r2SCAN+rVV10 with HSE06 band edges predicts that Fm-3m Au(111) on P3121 GaPO4(10-12), fit 2 (remark: this method failed a lab check: a barrier's change between two metals on one substrate) has an electron injection barrier of 2.25 eV and a hole injection barrier of 4.47 eV.

DFT-r2SCAN gives Hf2V2O8(SO4) (Cc) an energy above hull (E_hull) of 0.0 meV/atom, an E_coh per atom of 6.20 eV/atom, a theoretical density of 4.01 g/cm3 and a SOC-corrected formation energy of -2.718 eV/atom.

DFT-r2SCAN gives tetragonal ZrIrAl5 intermetallic (P4/mmm, #123) a zirconium electric field gradient (Vzz) of -2.75 ×10²¹ V/m², a (Vxx − Vyy)/Vzz at the Zr site of 0.00, an unsigned quadrupole coupling constant (QCC) of Zr of 11.7 MHz and a frequency of the uppermost Zr NQR line of 3.51 MHz.

DFT-r2SCAN predicts that Ca2TeO5 (C2/c) (at 600 K) has a phonon frequency below which 50% of the heat is carried of 79 cm-1 and a phonon frequency below which 90% of the heat is carried of 339 cm-1.

DFT-HSE06 predicts that orthorhombic Br2 O1 Os1 (Immm, #71) has a calculated band gap Eg of 1.70 eV.

DFT-r2SCAN gives breathing pyrochlore CuGaCr4S8 a vibrational free energy at 50 K of 46 meV/atom, a vibrational free energy at 100 K of 45 meV/atom, a vibrational free energy at 200 K of 33 meV/atom, a vibrational free energy at 298 K of 13 meV/atom, a vibrational free energy at 600 K of -90 meV/atom and a vibrational free energy at 1000 K of -286 meV/atom.

DFT-r2SCAN gives the (110) surface plane of tetragonal ordered Hf1.5Zr0.5Rh (P4/mmm, #123) (6.9 Å thin film) an average nearest-neighbour interatomic distance of 2.757 angstrom, a geometric slab thickness excluding atomic radii of 4.801 angstrom and a shortest nearest-neighbor distance of 2.650 angstrom.

DFT-r2SCAN gives KSrNb2O6F (Immm) an electron effective mass m* of 0.58 m₀.

SCAN+rVV10 gives rhombohedral ordered Ga0.5Al0.5P0.5As0.5 (R3m, #160) a formation energy per atom of -0.51 eV/atom.

DFT-PBEsol gives monoclinic cesium gold copper arsenide (Cs4AuCuAs2) (C2/m, #12) a formation energy per atom of -0.40 eV/atom.

DFT-r2SCAN gives monoclinic Y4CuAl intermetallic (C2/c, #15) a (ρλ)_max (worst transport axis) of 56.0 ×10⁻¹⁶ Ω m² and a spin polarisation of the current of 6 %.

r2SCAN+U predicts that ZnMoF6 (R-3) has an effective valence band density of states (300 K) of 1.4e+21 cm^-3, a splitting between the top valence band and the next same-spin band of 0.00 eV and an absolute VBM↑–VBM↓ separation of 2.17 eV.

r2SCAN+rVV10 predicts that trigonal Se2 Te1 Y3 (P-3m1, #164) has a tellurium electric field gradient (Vzz) of 5.00 ×10²¹ V/m², a (Vxx − Vyy)/Vzz at the Te site of 0.00, a selenium electric field gradient (Vzz) of -1.48 ×10²¹ V/m² and a (Vxx − Vyy)/Vzz at the Se site of 0.00.

DFT-r2SCAN gives tetragonal lanthanum palladium silicide (LaPdSi) (I41md, #109) a relative increase in electrical resistivity with temperature at 300 K of 0.36 % per K, a resistivity ρ at T = 77 K of 14 μΩ-cm, a 8 nm wire resistivity at 300 K along the best of three axes of 88 μΩ-cm, a 300 K current-weighted mean free path of conduction electrons of 3.1 nm, a τ_Drude (300 K) of 6.2 fs and an electronic thermal conductivity LσT at 300 K (Wiedemann–Franz) of 8.9 W/mK.

r2SCAN+U gives O3-lithium iron(III) oxide an energy above hull (E_hull) of 27 meV/atom and a theoretical density of 4.30 g/cm3. Measurements on LiFeO2 (cubic, Fm-3m) find a density of 4.368 g/cm³ (single crystal).

DFT-PBEsol gives tetragonal Co2B (dicobalt boride) (I4/mcm, #140) a 300 K current-weighted mean free path of conduction electrons of 8.5 nm and a net majority-spin polarisation of the electric current of 78 %.